At the DFT (r2SCAN) level, monoclinic Ga3ZnLa3 (space group C2/m, monoclinic) shows an ωp of 1.70 eV, a vF,rms of 2.23 ×10⁵ m/s, a bulk resistivity × electron mean free path of 42.3 ×10⁻¹⁶ Ω m², a lowest Drude plasma frequency of 1.63 eV, an ωp,max of 1.74 eV and a resistivity × MFP along the best axis of 40.8 ×10⁻¹⁶ Ω m².

According to DFT (r2SCAN), orthorhombic FeLa2N3 (space group Immm, orthorhombic) has an electron DOS effective mass of 1.5 m0, an effective density of states in the conduction band at 300 K of 4.4e+19 cm^-3, an energy difference from the first conduction band to the next with the same spin of 0.18 eV, an effective mass of a hole (m*h) of 1.4 m0, an effective hole mass for density of states calculations of 3.4 m0 and a valence-band effective DOS at 300 K of 1.6e+20 cm^-3.

At the r2SCAN with HSE06 band edges level, a cobalt atom occupying a zinc lattice site in tetragonal ZnBaAsF (space group P4/nmm, tetragonal) shows a (0/-) level relative to the valence band maximum of 0.93 eV.

At the PBEsol+DMFT level, monoclinic Al5Co2 (space group C2/m, monoclinic) shows a calculated energy gap of 0.00 eV.

At the r2SCAN shifted to the HSE06 gap level, cubic BiKRb2F6 (space group Fm-3m, cubic) shows a direct absorption onset at α = 10 μm⁻¹ of 6.24 eV, a direct-transition absorption coefficient α(589 nm) of 0.00 per μm and a limiting efficiency of a 0.5-micrometre-thick solar cell based on the direct absorption spectrum of 0.0 %.

According to r2SCAN + SOC, holes in the valence band of rhombohedral ZrSrN2 (space group R-3m, rhombohedral) (remark: The undoped crystal's own electrons and holes change the coefficient by 10 μV/K or more up to 10¹⁸ per cm³ at 600 K and up to 10¹⁹ at 900 K, and the second set's often at heavier doping and lower temperature too. Those values, of which some even have their sign reversed, hang on the gap, and on giving electrons and holes the same relaxation time. r2SCAN usually makes a gap too narrow. HSE06 gives these bands a gap of 1.15 eV) has a max. power factor/τ (T = 300 K) of 7.9 ×10¹⁰ W/(m K² s), a max. power factor/τ (T = 600 K) of 35 ×10¹⁰ W/(m K² s) and a max. power factor/τ (T = 900 K) of 74 ×10¹⁰ W/(m K² s).

According to OFR2, orthorhombic Rh2Ta (space group Cmmm, orthorhombic) has a DOS near EF (about ±0.2 eV) of 0.490 states/eV per atom.

According to hybrid DFT (HSE06), hexagonal Al2CuAgO4 (space group P-6m2, hexagonal) has a calculated energy gap of 2.48 eV.

According to DFT (r2SCAN), monoclinic Ta3HfN6 (space group P2_1/m, monoclinic) has an elastic stiffness constant C46 of 5.1 GPa.

At the DFT (r2SCAN) level, tetragonal Ga4Rh3Mn (space group I4/mmm, tetragonal) shows a density of 9.74 g/cc, an E_hull (compound itself excluded from the hull) of 92 meV/atom, a cohesive energy of 4.39 eV/atom and a Fermi-level density of states of 0.45 per eV per atom.

According to DFT (r2SCAN), tetragonal ZnCu2Ni(100) surface (space group P4/mmm, tetragonal) (NiCu-terminated, with CuZn beneath and, on the other side, CuZn-terminated, with NiCu beneath) has an average surface energy of 1.92 J m-2 and an average of the principal surface stresses (mean of both faces, tension positive) of 1.6 N/m.

At the DFT (r2SCAN) level, cubic GaIrRuTi (space group F-43m, cubic) (remark: may be too low, without LO-TO splitting) shows a maximum phonon frequency of 351 cm⁻¹.

According to DFT (r2SCAN), orthorhombic Na3B3O7H2 (space group Pnma, orthorhombic) has an electric field gradient Vzz at H of 3.23 ×10²¹ V/m², a hydrogen electric field gradient (EFG) asymmetry parameter of 0.12, a modulus of the hydrogen nuclear quadrupole coupling e²Qq/h of 0.223 MHz and a position of the highest-frequency peak in the hydrogen NQR spectrum of 0.174 MHz.

According to r2SCAN+rVV10, Mg2CdTeSe2 (space group Cmc21) (at 300 K) has a cubic force at classical thermal amplitudes (% of harmonic) of 23, a percent 4-phonon contribution to τ⁻¹ of heat-carrying phonons of 15 and a percentage of κ_lat carried by phonon coherences of 2.

At the BEEF-vdW level, the (110) surface of Ti2Mo2Rh (space group I4/mmm) (6.6 Å film) shows a calculated energy gap of 0.00 eV.

According to DFT (PBEsol), hexagonal Zr3N2S (space group P6_3/mmc, hexagonal) has a DOS near EF (about ±0.4 eV) of 0.301 states/eV per atom.

At the r2SCAN + SOC level, conduction electrons in tetragonal Cd2TeS (space group P-4m2, tetragonal) shows a thermoelectric power (TEP) at 600 K with doping of 1e+18 per cubic centimetre of -315 μV K⁻¹, a thermoelectric power (TEP) at 600 K with doping of 1e+19 per cubic centimetre of -142 μV K⁻¹ and a thermoelectric power (TEP) at 600 K with doping of 1e+20 per cubic centimetre of -48 μV K⁻¹.

At the EAM (force field) level, tetragonal AuTa8(110) surface (space group I4/mmm, tetragonal) (13.6 Å film) shows a specific surface energy of 2.13 J m-2.

According to r2SCAN+rVV10, bixbyite-structured Y2O3(110) with a Co(0001) overlayer has an interlayer distance at the interface of 2.03 angstrom.

At the HSE06+BSE level, monoclinic MgCa5S6 (space group C2/m, monoclinic) shows a n(589 nm) with excitonic effects of 2.393.

According to r2SCAN+rVV10, triclinic C22H20Mn2N4O12P2 (space group P-1, triclinic) has a distance between the nearest hydrogen and oxygen atoms of 0.99 angstrom, a distance between the nearest hydrogen and carbon atoms of 1.08 angstrom, a distance between the nearest carbon and oxygen atoms of 1.24 angstrom, a distance between the nearest nitrogen and carbon atoms of 1.34 angstrom, a distance between the nearest phosphorus and oxygen atoms of 1.50 angstrom and a distance between the nearest manganese and oxygen atoms of 2.07 angstrom.

According to r2SCAN+SOC, Pt2Ge2TeS (space group P21) has a calculated energy gap of 0.31 eV.

According to DFT (r2SCAN), orthorhombic CrEr2S4 (space group Pca2_1, orthorhombic) has a Néel temperature TN with the 4f magnetic moments neglected of 105 K, a mean-field ordering temperature excluding 4f moments of 338 K, a Curie–Weiss temperature excluding 4f moments of 316 K, a spin wave (SW) bandwidth WSW of 80 meV, a maximum magnon velocity of 4.9 km/s and a min. magnon speed of 0.98 km/s.

At the r2SCAN shifted to the HSE06 gap level, orthorhombic germanium dioxide (space group Ima2, orthorhombic) shows a direct absorption onset at α = 1 μm⁻¹ of 6.20 eV, a calculated absorption edge offset above Eg of 0.55 eV, a direct absorption onset at α = 10 μm⁻¹ of 6.53 eV, a direct-transition absorption coefficient α(589 nm) of 0.00 per μm and a limiting efficiency of a 0.5-micrometre-thick solar cell based on the direct absorption spectrum of 0.0 %.